crystal & symmetry & theory & remark & total magnetic moment per formula unit [μB] \\
\hline
CdZn4Se4S & Imm2 & r2SCAN & - & 0.00 \\
LiLaBiSb & I4/mmm & r2SCAN+rVV10 & - & 0.00 \\
GdPtAu & Imm2 & r2SCAN & - & 7.22 \\
VCo$_{6}$Ge$_{3}$Si$_{3}$ & P6mm & PBEsol & another spin order may be lower & 0.76 \\
Fe$_{15}$Ir & Pm-3m & r2SCAN & - & 40.90 \\
cubic perovskite europium titanate & - & PBE & other calculations of this phase find no net moment & 6.86 \\
LaRuGe$_{3}$ & I4mm & r2SCAN & - & 0.00 \\
YHfNbO$_{6}$ & Cc & PBE & - & 0.00 \\
Ba$_{16}$GdSc$_{15}$O$_{40}$ & P1 & r2SCAN & the magnetic order is undecided & 7.00 \\
Tb$_{2}$Mg & I4/mmm & PBE & 4f moments left out & 0.34 \\
Nb$_{2}$AsN & P6$_{3}$/mmc & r2SCAN & - & 0.00 \\
2-manganese tetraphosphide & - & r2SCAN+rVV10 & - & 0.00 \\